DFT results

Task: estimate the r2SCAN+rVV10 result for orthorhombic NaKSe3 (Cmc21, orthorhombic).
Answer: average electron effective mass 0.58 m₀

Q: What does r2SCAN+rVV10 give for orthorhombic Sn3RbAs3 (Pnma, orthorhombic)?
A: The number of electrons in occupied 4p states per Rb atom is 6.0, the band center ε_4p − E_VBM of occupied Rb states is -12.07 eV, the number of electrons in occupied 5s states per Sn atom is 1.5, the band center ε_5s − E_VBM of occupied Sn states is -7.18 eV, the number of electrons in occupied 5p states per Sn atom is 2.3 and the number of electrons in occupied 4s states per As atom is 1.7.

Task: estimate the r2SCAN result for V6Cr2Al (C2/m).
Answer: enthalpy of formation -0.03 eV per atom

Task: estimate the r2SCAN result for SiO2 (Pbca).
Answer: magnetization M 0.00 μB/atom

Task: estimate the r2SCANh result for orthorhombic TiPoO4 (Pnna, orthorhombic).
Answer: enthalpy of formation -2.18 eV per atom

Task: estimate the r2SCAN result for hexagonal BiTi5 (P-62m, hexagonal).
Answer: electronic density of states N(EF) with SO coupling 0.99 per eV per atom

Q: What does PBEsol give for tetragonal lithium orthoniobate (I4/mmm, tetragonal) (at 4.5 GPa) (remark: doubtful)?
A: The orientationally averaged electronic relative permittivity εr,∞ is 4.984 and the mean long-wavelength refractive index is 2.232.

Task: estimate the r2SCAN result for tetragonal Sn3CoY (I4mm, tetragonal).
Answer: mean net atomic charge of Y from Bader analysis 1.65 e, mean net atomic charge of Co from Bader analysis -0.66 e and mean net atomic charge of Sn from Bader analysis -0.33 e

Task: estimate the r2SCAN+rVV10 result for a tetragonal BiOCl(001)/rutile-type RuO2(110) stack (remark: an idealized interface; this method failed its lab check).
Answer: static (relaxed-ion) inverse interfacial capacitance 2.1 m²/F and relaxed-ion equivalent oxide thickness change ΔEOT 0.7 Å

Task: estimate the HSE06 result for monoclinic Sn3GeSi10 (Cm, monoclinic) (remark: doubtful: the average over energy may be far from the value at the Fermi level itself, and can even change the other way).
Answer: density of states within about 0.4 eV of the Fermi energy 0.049 states/eV per atom

Q: What does HSE06 give for GaAl2PSb2 (Cm)?
A: The atomic volume is 25.9 Å³/atom.

Task: estimate the PBEsol result for Cd6S3SeTe2 (P3m1).
Answer: bulk modulus B0 51 GPa